Calculated properties

Crystal & Space group & System & Method & Remark & Result \\
\hline
Zn4AsPN6 & Cm & +2% biaxial strain in the (010) plane, other dimensions held & r²SCAN & - & energy relative to the unstrained cell 11.37 meV/atom; mean in-plane stress, positive in tension 7.960 GPa \\
Cs2AuAs (cesium gold arsenide) & Cmcm, #63 & biaxial ε_∥ = +1.5%, (001) plane & AM05 & - & energy relative to the unstrained cell 1.432 meV/atom; mean in-plane stress, positive in tension 0.424 GPa \\
shcherbinaite (vanadium pentoxide) & - & applied [010]–[100] shear of +0.75% & r2SCAN+D3(BJ)-ATM & - & energy relative to the unstrained cell 0.101 meV/atom; shear stress 0.344 GPa \\
A15 V3Au & Pm-3n, #223 & biaxial ε_∥ = +2.4%, (001) plane & HSE06 & - & energy relative to the unstrained cell 23.95 meV/atom; mean in-plane stress, positive in tension 10.78 GPa \\
Ga5PAs3Sb & R3m, #160 & +2.25% uniaxial strain parallel to [11-20] & N12 & - & energy relative to the unstrained cell 3.234 meV/atom; uniaxial stress, positive in tension 2.167 GPa \\
TlTeS & P1, #1 & biaxial ε_∥ = +2.25%, (001) plane & r2SCAN+SOC & - & energy relative to the unstrained cell 1.977 meV/atom; mean in-plane stress, positive in tension 0.443 GPa \\
Rh-Sn compound RhSn2 & I4/mcm, #140 & biaxial ε_∥ = +2%, (001) plane & r²SCAN & doubtful & energy relative to the unstrained cell 10.33 meV/atom \\
calcium hexafluorotitanate (CaTiF6) & Fm-3m, #225 & +2% strain along the [110] axis, no transverse cell relaxation & SevenNet-l3i5 (machine-learned potential) & - & energy relative to the unstrained cell 1.974 meV/atom; uniaxial stress, positive in tension 1.714 GPa \\
Nb-Pt-Al compound NbPtAl2 & P4/mmm, #123 & +0.75% uniaxial strain parallel to [001] & SevenNet-l3i5 (machine-learned potential) & - & energy relative to the unstrained cell 0.144 meV/atom; uniaxial stress, positive in tension 0.397 GPa \\
BeMg2Zn2Te5 (beryllium magnesium zinc telluride) & R3m, #160 & +1.2% uniaxial strain parallel to [1-100] & PBEsol & - & energy relative to the unstrained cell 0.675 meV/atom; uniaxial stress, positive in tension 0.629 GPa \\
indium monosulfide (InS) & Pnnm, #58 & applied [010]–[100] shear of +1.12% & MACE-MPA-0 (machine-learned potential) & - & energy relative to the unstrained cell 0.207 meV/atom; shear stress 0.240 GPa \\
ScAlCl6 (scandium aluminum chloride) & - & 2D sheet, biaxial strain ε_∥ = +0.75% & PET-OMat-S (machine-learned potential) & - & energy relative to the unstrained cell 0.589 meV/atom; mean in-plane stress, positive in tension 0.294 N/m \\
elpasolite cesium sodium scandium chloride & - & +2% biaxial strain in (001), no Poisson relaxation & PET-MAD-S 1.6 (machine-learned potential) & - & energy relative to the unstrained cell 3.687 meV/atom; mean in-plane stress, positive in tension 0.948 GPa \\
SnSi5 (tin silicide) & P3m1, #156 & biaxial ε_∥ = -1.5%, (0001) plane & MACE-MPA-0 (machine-learned potential) & - & energy relative to the unstrained cell 4.877 meV/atom; mean in-plane stress, positive in tension -2.303 GPa \\
Hg2Zn4S3Se3 & P3m1, #156 & +2% uniaxial strain parallel to [0001] & r²SCAN & - & energy relative to the unstrained cell 2.747 meV/atom; uniaxial stress, positive in tension 1.916 GPa \\
Zr2CoGe (zirconium cobalt germanide) & P2_1/m, #11 & +1% biaxial strain in (010), no Poisson relaxation & PET-OMat-S (machine-learned potential) & - & energy relative to the unstrained cell 3.060 meV/atom; mean in-plane stress, positive in tension 2.631 GPa \\
Ag-Cu compound Ag3Cu5 & P2/m, #10 & +3% biaxial strain in (001), no Poisson relaxation & EAM (force field) & - & energy relative to the unstrained cell 17.74 meV/atom; mean in-plane stress, positive in tension 6.330 GPa \\
8H-silicon carbide & - & +3% strain along the [1-100] axis, no transverse cell relaxation & r²SCAN & - & energy relative to the unstrained cell 14.50 meV/atom; uniaxial stress, positive in tension 14.66 GPa \\
Cd5S3Te2 & I-4m2, #119 & -2.25% strain along the [001] axis, no transverse cell relaxation & Stillinger-Weber (force field) & - & energy relative to the unstrained cell 3.915 meV/atom; uniaxial stress, positive in tension -2.001 GPa \\
Sn2OFBr & Cmme, #67 & applied [010]–[001] shear of +1.8% & PBEsol & - & energy relative to the unstrained cell 0.287 meV/atom; shear stress 0.267 GPa \\
gamma-H4NBr & - & +0.75% uniaxial strain parallel to [100] & rVV10 & - & energy relative to the unstrained cell 0.043 meV/atom; uniaxial stress, positive in tension 0.174 GPa \\
4H-SnS2 & P63mc & +1.5% shear strain between [1-100] and [11-20] & r2SCAN+D3(BJ) & - & energy relative to the unstrained cell 0.808 meV/atom; shear stress 0.747 GPa \\
Cu4Zn2SiGeSe6Te2 & Pm, #6 & applied [010]–[100] shear of +1.8% & r²SCAN & - & energy relative to the unstrained cell 0.771 meV/atom; shear stress 0.609 GPa \\
Mg2Al2Te4Se & P-3m1 & +0.5% uniaxial strain along [1-100] & PET-OMAD-S+D3(BJ) (machine-learned potential) & - & energy relative to the unstrained cell 0.091 meV/atom; uniaxial stress, positive in tension 0.252 GPa \\
SnSi7 & R3m & -3% biaxial strain in the (0001) plane & PBEsol & - & energy relative to the unstrained cell 23.08 meV/atom; mean in-plane stress, positive in tension -5.701 GPa \\
1T-platinum disulfide & - & applied [1-100]–[0001] shear of +2.25% & GFN1-xTB (tight binding) & doubtful: it relaxed to a cell whose proportions differ from the given one's by over 8% & energy relative to the unstrained cell -49.00 meV/atom; shear stress 1.946 GPa \\
Ba2LaNbO6 (barium lanthanum niobium oxide) & C2/m, #12 & applied [010]–[100] shear of +4.5% & PET-OMat-S (machine-learned potential) & - & energy relative to the unstrained cell 3.581 meV/atom; shear stress 1.611 GPa \\
SiSn & P-6m2, #187 & +1.6% biaxial strain in (0001), no Poisson relaxation & r²SCAN & - & energy relative to the unstrained cell 6.846 meV/atom; mean in-plane stress, positive in tension 2.443 GPa \\
keatite (silica) & P4_32_12, #96 & applied [001]–[110] shear of +3.6% & Vashishta (force field) & - & energy relative to the unstrained cell -0.178 meV/atom; shear stress 0.458 GPa \\
Ba2LaRuO6 (barium lanthanum ruthenium oxide) & P-1, #2 & +1% biaxial strain in (100), no Poisson relaxation & MACE-MPA-0+D3(BJ) (machine-learned potential) & not the ground state & energy relative to the unstrained cell 2.680 meV/atom; mean in-plane stress, positive in tension 2.641 GPa \\
AlBN2 & R3m, #160 & -1.5% uniaxial strain parallel to [0001] & PET-OMat-S (machine-learned potential) & - & energy relative to the unstrained cell 3.967 meV/atom; uniaxial stress, positive in tension -10.10 GPa \\
Ag3CuSe2 (silver copper selenide) & R32, #155 & biaxial ε_∥ = -1.5%, (11-20) plane & r²SCAN & - & energy relative to the unstrained cell 2.631 meV/atom; mean in-plane stress, positive in tension -1.358 GPa \\